First-principles data

| formula | symmetry | case | functional | remark | result | observed |
|---|---|---|---|---|---|---|
| LaBa₂B₁₈ | P4/mmm, No. 123 | - | r²SCAN | - | hyperbolic bandwidth 0.12 eV; absorptive part ε_2 of the interband dielectric function averaged from 800 to 2500 nm 5.5 | - |
| Ho2Al3Ge4 | Cmce | - | r²SCAN | - | N_5d(E_F) of Ho in states/(eV·Ho atom) 0.34; N_3p(E_F) of Al in states/(eV·Al atom) 0.11; N_4s(E_F) of Ge in states/(eV·Ge atom) 0.033; N_4p(E_F) of Ge in states/(eV·Ge atom) 0.14 | - |
| In₂La | Imma, No. 74 | - | r²SCAN | - | net spin moment 0.13 μ_B/atom | - |
| α-AlF3 | R-3c | neutral F vacancy, F-rich | r²SCAN | - | unrelaxed defect formation energy 7.32 eV; change in total magnetic moment 1 Bohr magnetons | - |
| SnCdAg₂Te₃S | Cm, No. 8 | valence-band holes | r2SCAN + spin-orbit coupling | The undoped crystal's own electrons and holes change the coefficient by 10 μV/K or more up to 10¹⁸ per cm³ at 300 K, up to 10¹⁹ at 600 K and up to 10²⁰ at 900 K, and the second set's often at heavier doping and lower temperature too. Those values, of which some even have their sign reversed, hang on the gap, and on giving electrons and holes the same relaxation time. r2SCAN usually makes a gap too narrow. HSE06 gives these bands a gap of 0.57 eV | max. power factor/τ (Seebeck magnitude ≥ 100 μV/K, T = 300 K) 6.1 ×10¹⁰ W/(m K² s) | - |
| CrTi₅Sb₂ | I4/mcm, No. 140 | - | r²SCAN | - | electric field gradient V_zz at Cr -1.97 ×10²¹ V/m²; η_Q(Cr) 0.00; size of the Cr NMR quadrupolar coupling C_Q 7.14 MHz; highest NQR transition frequency for Cr 3.57 MHz; electric field gradient V_zz at Sb -12.9 ×10²¹ V/m²; η_Q(Sb) 0.99 | - |
| WNbTaC₃ | Fmm2, No. 42 | - | r²SCAN | - | mean atomic volume 10.9 A^3/atom | - |
| Sc4CoSn | C2/c | - | r²SCAN | - | modulus of the Sc atomic spin moment with SO coupling 0.13 Bohr magnetons; modulus of the Co atomic spin moment with SO coupling 0.43 Bohr magnetons | - |
| RhMg₁₁Sr | C2/m, No. 12 | - | r²SCAN | - | mean atoms-in-molecules (AIM) basin volume for Sr 22.2 Å^3; mean atoms-in-molecules (AIM) basin volume for Mg 15.6 Å^3; mean atoms-in-molecules (AIM) basin volume for Rh 76.4 Å^3 | - |
| Mg6Zn2Ga | Immm | - | r²SCAN | - | σ_abs/V for a small spherical nanoparticle in water at λ = 400–700 nm 6.6 μm²/μm³; σ_abs/V for a small spherical nanoparticle in water at λ = 700–1350 nm 1.9 μm²/μm³ | - |
| V3Cu | Cmmm | at 20 GPa | MS-B86bl | - | electronic DOS in a window of about ±0.2 eV centered on the Fermi energy 0.816 states/eV per atom; average Fermi velocity 3.623 10⁵ m/s | - |
| Tutton salt K₂Zn(SeO₄)₂·6H₂O | - | - | r2SCAN shifted to the HSE06 gap | - | n(589 nm) for E ⊥ bc 1.55; n (E ∥ b, λ = 589 nm) 1.56; refractive index at 589 nm for light polarized along c 1.56 | - |
| InBa₂O₃Br | P4/nmm, No. 129 | under biaxial strain of -2% in the (001) plane | r²SCAN | - | lowest zone-centre optic mode frequency (negative when imaginary) 37.74 1/cm; average high-frequency dielectric constant 3.936; n_∞ (orientational average) 1.984; birefringence (n_e − n_o) -0.012 | - |
| Cd₃MgSeTe₃ | Cm, No. 8 | - | r2SCAN+D4 | doubtful: it includes the strain energy of another functional's geometry | E_form -0.72 eV per atom | - |
| AlNi₁₅Si₄ | P4/mmm, No. 123 | - | r²SCAN | - | μ_0M 0.096 T; spin polarization of the density of states at the Fermi level -69 % | - |
| TlGaF6 | R-3 | +3% biaxial strain in the (0001) plane, other dimensions held | GLLB-SC | doubtful | directionally averaged hole effective mass (harmonic mean) 2.230 m₀ | - |
| La₄SiAsTe₂ | P2/m, No. 10 | - | r2SCAN+rVV10 | - | CIELAB lightness L* 61; a* -3; CIE b* -5; CIELAB chroma C* 6 | - |
| Si₂CN₄ | Aea2, No. 41 | aluminum incorporated on the silicon sublattice, chemical potential limit: equilibrium with host decomposition phases | r2SCAN with HSE06 band edges | further charges may be stable | midgap formation energy -0.13 eV | - |
| geversite (PtSb₂) | - | - | rVV10 | - | shear modulus (isotropic average) 50.4 GPa; isotropic Young's modulus 128 GPa; Poisson coefficient ν in the isotropic approximation 0.274; second-order elastic constant C11 191 GPa; second-order elastic constant C12 46.7 GPa; second-order elastic constant C13 46.7 GPa | C11 = 260 GPa (pyrite, single crystal, 298 K, ultrasonic pulse-echo), C12 = 68 GPa (pyrite, single crystal, 298 K, ultrasonic pulse-echo) |
| Ca₃BO₃P | P6₃/mmc, No. 194 | - | r²SCAN | - | hole Fröhlich parameter α_h 4.45; E_bind of the hole polaron 231 meV; average ħω_LO 49 meV | - |
| Pt₂K₂RbCsTe₄ | C2, No. 5 | under biaxial strain of +0.5% in the (010) plane | DD-r2SCANH+SOC | - | calculated band gap E_g 1.93 eV | - |
| DyCr4Al8 | I4/mmm | - | r²SCAN | - | intraband plasma frequency 2.17 eV; root-mean-square Fermi velocity 3.29 ×10⁵ m/s; ρ_0λ product 35.9 ×10⁻¹⁶ Ω m²; lowest free-carrier plasma energy 1.60 eV; Drude plasma energy (maximum over directions) 2.40 eV; ρλ along the most favorable axis 29.9 ×10⁻¹⁶ Ω m² | - |
| Zn₄AgPd₅ | P4/mmm, No. 123 | - | r²SCAN | - | intraband plasma frequency 6.89 eV; root-mean-square Fermi velocity 10.9 ×10⁵ m/s; ρ_0λ product 11.8 ×10⁻¹⁶ Ω m²; lowest free-carrier plasma energy 6.36 eV; Drude plasma energy (maximum over directions) 7.83 eV; ρλ along the most favorable axis 9.68 ×10⁻¹⁶ Ω m² | - |
| Zn₂CuSr | R3̄m, No. 166 | - | r²SCAN | - | n(Cu 3d) per atom summed over filled states 9.8; DOS-weighted average of E − E_F over occupied Cu 3d states -3.07 eV; n(Zn 3d) per atom summed over filled states 10; DOS-weighted average of E − E_F over occupied Zn 3d states -7.48 eV | - |